Calculated properties

Crystal, Symmetry, System, Functional, Remark, Result
NbV2Se2, P-3, "double counting: fixed, bands: r2scan, kelvin: 600", r2SCAN+DMFT at 600 K with a fixed double counting, -, "percentage of magnetic-ion-derived states at the poorer edge of the DMFT gap E_g, reported as 0 if E_g is zero or set by a wide band 0.00 %"
CsVSbI6, P312, -, HSE06 hybrid DFT, -, calculated direct band gap 2.95 eV; bandgap calculated with spin–orbit coupling (SOC) 2.60 eV
IrOF2, Pca2_1, -, r2SCAN+rVV10, -, atomization energy per atom with SOC 4.23 eV/atom
cubic perovskite SrSiO3, -, -, HISS, -, calculated largest gap near E_F 5.949 eV; calculated gap between the highest occupied and lowest unoccupied levels 5.949 eV
Sn3Si2Ge, Imm2, -1.5% biaxial strain in the (001) plane, PBE0-1/3, -, calculated smallest direct gap 2.231 eV; total energy per atom referenced to zero strain 4.683 meV per atom; avg. in-plane stress (+ = tension) -1.873 GPa
SiB3, Imma, (010) slab, r2SCAN meta-GGA, may be polar, specific surface energy 2.12 J m⁻²
Y4Hf3O12, P-1, "antisite yttrium on the hafnium sublattice, lattice site 2i, frac. coords [0.11, 0.14, 0.91]", r2SCAN with HSE06 band edges, -, emission FWHM at 300 K for electron capture in charge state 0 0.74 eV
NbN(100)/single-layer MoTe2, -, -, r2SCAN+rVV10, -, vertical separation d_z at the interface 2.939 angstrom; contact work function 3.130 eV; E_vac(with sheet) − E_vac(without sheet) 0.801 eV
Y3NiIn3Sn2, P-62m, "(10-10) slab, 19.5 Å thick film", vdW-DF2, doubtful: it includes the strain energy of another functional's geometry, specific surface energy 0.52 J m⁻²
CeHf7O16, P-1, electron transport, HSE06 hybrid DFT, "The electrons are so heavy that they may hop rather than move in bands, which the calculation assumes", Seebeck coefficient S at T = 900 K and doping concentration 1e+18 cm⁻³ -852 μV K⁻¹; Seebeck coefficient S at T = 900 K and doping concentration 1e+19 cm⁻³ -653 μV K⁻¹; Seebeck coefficient S at T = 900 K and doping concentration 1e+20 cm⁻³ -455 μV K⁻¹; Seebeck coefficient S at T = 900 K and doping concentration 1e+21 cm⁻³ -256 μV K⁻¹
Sr4GaON3, Pbca, (010) slab, r2SCAN meta-GGA, -, E_vac − E_VBM 2.30 eV
Ho3CrB7, Cmcm, "(100) slab, outermost layer Ho3CrB7, subsurface Ho3CrB7", r2SCAN meta-GGA, -, specific surface energy 2.56 J m⁻²
Mg6AuIn2, P-62m, -, r2SCAN meta-GGA, -, imaginary dielectric function ε_2 (interband only) at 3 eV 8.5; imaginary dielectric function ε_2 (interband only) at 5 eV 1.7
La2AuGa7, P4mm, -, r2SCAN meta-GGA, -, elastic modulus c11 104 GPa; elastic modulus c12 61.2 GPa; elastic modulus c13 68.7 GPa; elastic modulus c33 124 GPa; elastic modulus c44 51.3 GPa; elastic modulus c66 38.3 GPa
LuGeO3, P4_12_12, -, r2SCAN meta-GGA, -, cell volume per atom 13.1 Å³/atom
Ca2CrMoO6, P2_1/c, -, r2SCAN+U, -, Cr quadrupolar coupling constant C_Q (absolute value) 12.0 MHz; position of the highest-frequency peak in the chromium NQR spectrum 6.01 MHz; principal EFG component V_zz at the Mo site 10.9 ×10²¹ V/m²; Mo quadrupolar asymmetry parameter η_Q 0.10; Mo quadrupolar coupling constant C_Q (absolute value) 5.78 MHz; position of the highest-frequency peak in the molybdenum NQR spectrum 1.73 MHz